Task: estimate the r²SCAN result for DyMoO4 in I41/a, no. 88.
Answer: volumetric mass density 7.21 g cm⁻³ and signed distance to the hull of all other phases (positive above) 30 meV/atom

Task: estimate the DFT-LDA result for scheelite-type SrMoO4 in I41/a (remark: doubtful).
Answer: hole eff. mass (directional harmonic avg.) 2.327 m₀

Q: What does GGA-PBE give for FeCoAs2(010) surface in Pmn21, no. 31 (thickness t = 5.2 Å) (remark: doubtful)?
A: The electron work function is 4.83 eV.

Task: estimate the DFT-LDA result for Rb2K(TeO3)F in Cm, no. 8.
Answer: atomic volume 19.6 Å³/atom

Task: estimate the HSE06 with spin-orbit coupling result for LiAuS in Fddd.
Answer: theoretical energy gap 1.76 eV

Task: estimate the r²SCAN result for A15 V3Pt.
Answer: electronic density of states near the Fermi level (within about 0.2 eV) 1.373 states/eV per atom

Q: What does PW91 give for vanadium at the molybdenum position in K2MoO4 (dipotassium molybdate) in Fd-3m, no. 227 (dopant: V, 25%)?
A: The theoretical largest spacing between adjacent energy levels near the Fermi level is 3.869 eV and the theoretical E_LUMO − E_HOMO is 0.034 eV.

Q: What does r²SCAN give for Sr2CoO2Br2 in I4/mmm, no. 139?
A: The magnetic moment is 0.00 μ_B/atom.

Q: What does r²SCAN give for Cs2Pt (cesium platinide) in P63/mmc, no. 194 (NM calculation)?
A: The atomic volume is 38.0 Å³/atom.

Q: What does HSE06+D3 give for In3Se2Cl5 in P3, no. 143?
A: The theoretical energy gap is 3.16 eV.

Q: What does GGA-PBEsol give for CaNi2Si2 in I4/mmm, no. 139?
A: The atomic volume is 14.9 Å³/atom.

Task: estimate the PBE linear response, mean field result for Lu2Fe3Si in P63/mmc, no. 194 (transition: Néel).
Answer: mean-field T_N from linear-response exchange constants 957 K

Q: What does r²SCAN give for Ta3Rh2IrSn3 in Imm2?
A: The volumetric mass density is 12.23 g cm⁻³, the signed distance to the hull of all other phases (positive above) is 0 meV/atom and the energy of cohesion is 6.30 eV per atom.

Q: What does r²SCAN give for alpha-cesium chloride in Pm-3m, no. 221?
A: The bulk modulus K is 19 GPa.
As measured, it has a bulk modulus of 18.2 GPa (CsCl type).

Q: What does DFT-LDA give for VF2 (vanadium(II) fluoride) in Fm-3m, no. 225?
A: The electronic density of states near the Fermi level (within about 0.2 eV) is 0.660 states/eV per atom, the mean carrier speed at the Fermi energy is 1.901 10⁵ m/s, the spin polarization around the Fermi energy is 100 % and the max. atomic spin moment m_s is 2.547 Bohr magnetons.

Q: What does r²SCAN give for Mg4Cd2In2Te in P-3m1, no. 164?
A: The width of the hyperbolic energy window is 0.00 eV, the CIE 1976 a,b chroma is 1, the CIE 1976 lightness (L*) is 93, the a* value is -1, the colour coordinate b* is 1 and the minimum plasma energy over polarizations is 3.24 eV.